First-principles data

## alpha-BaZr(PO4)2 (C2/m)
HSE06 results
net moment: 0.00 μB/formula unit